First-principles data

Zn4MnSe4Te [I-4] by r2SCAN -> cell volume V 487.0 Å³, number of formula units Z 2
Hg2SSe [P3m1] by r2SCAN -> cell volume V (4 atoms) 111.7 Å³
Tl2CdSnSe4 [I-42m] by r2SCAN -> cell volume V (16 atoms) 461.9 Å³
Mg3MnS4 [P-43m] by r²SCAN+rVV10 -> cell volume V (8 atoms) 178.2 Å³
CePd2Sn3 [Pbcm] by r2SCAN -> cell volume V (24 atoms) 544.8 Å³
Zn4OTe3 [P-43m] by optB88-vdW -> cell volume V 196.1 Å³, number of atoms in the cell 8
CsK2ScP2O8 [P-3m1] by vdW-DF3-opt1 -> cell volume V 202.2 Å³, number of formula units Z 1, volume per atom 14.44 Å³
Na2VNO6 [R32] by PET-MAD-S 1.6 (machine-learned potential) -> cell volume V (hexagonal axes) 402.9 Å³, number of formula units Z 3
Al6C3N2 [R-3m] by PBE -> cell volume V (hexagonal axes) 376.4 Å³, number of atoms in the cell 33
Pt12Ag3Sn [P4/mmm] by r2SCAN -> cell volume V (Z = 1) 253.3 Å³
SrCu2As2 [I4/mmm] by r2SCAN -> cell volume V 189.7 Å³, number of atoms in the cell 10, volume per atom 18.97 Å³
K2CaMgF6 [Fm-3m] by PET-MAD-S 1.6 (machine-learned potential) -> cell volume V (40 atoms) 586.3 Å³
GaAl3AsSb3 [P3m1] by SCAN+rVV10 -> cell volume V 220.7 Å³, number of formula units Z 1, volume per atom 27.59 Å³
LaNbO4 [I4_1/amd] by PBEsol -> cell volume V (24 atoms) 388.2 Å³, volume per atom 16.17 Å³
Sc2O2Se [I4/mmm] by r²SCAN+rVV10 -> cell volume V 146.0 Å³, number of formula units Z 2
Tl4Nb4O13 [R3m] by r²SCAN+rVV10 -> cell volume V (hexagonal axes, 63 atoms) 894.0 Å³, volume per atom 14.19 Å³
SrCu2Sb2 [P4/nmm] by r2SCAN -> cell volume V (Z = 2) 224.6 Å³, volume per atom 22.46 Å³
MgNb2Ti [P4/mmm] by r²SCAN-L -> cell volume V (Z = 1) 73.41 Å³
BaHfBi2 [R-3m] by r²SCAN+rVV10 -> cell volume V (hexagonal axes, 12 atoms) 403.7 Å³, volume per atom 33.64 Å³
Sr2Si3GeO10 [P-1] by rigid-ion Morse (force field) -> cell volume V 183.5 Å³, number of formula units Z 1
Y6Co3PdAu2C3 [C2/m] by PBEsol -> cell volume V (30 atoms) 522.7 Å³
Pb2ZrSnO6 [Pm] by r2SCAN -> cell volume V 142.7 Å³, number of formula units Z 1, volume per atom 14.27 Å³
CSi3 [P2/m] by PET-OMat-S (machine-learned potential) -> cell volume V (Z = 2) 121.6 Å³
GdYPt2Bi2 [R3m] by PBEsol -> cell volume V (hexagonal axes, 18 atoms) 444.5 Å³
diamond cubic Si [Fd-3m] by LDA -> cell volume V (8 atoms) 156.5 Å³
CaSO4 [I4_1/a] by SevenNet-l3i5 (machine-learned potential) -> cell volume V 282.1 Å³, number of formula units Z 4
Sn2MgIn [Fm-3m] by PBE -> cell volume V (Z = 4) 419.4 Å³
Rb3NaAu2Bi2 [Pm] by r2SCAN -> cell volume V (8 atoms) 292.5 Å³, volume per atom 36.56 Å³
PbGeSTe [Cm] by LDA -> cell volume V (16 atoms) 403.9 Å³
ScNbS4 [P2/c] by SevenNet-l3i5 (machine-learned potential) -> cell volume V (12 atoms) 257.5 Å³
TiWNbC2 [R3m] by PBEsol -> cell volume V (hexagonal axes) 178.4 Å³, number of formula units Z 3, volume per atom 11.89 Å³
Ga3Te2S [Cm] by optB86b-vdW -> cell volume V (Z = 4) 665.8 Å³, volume per atom 27.74 Å³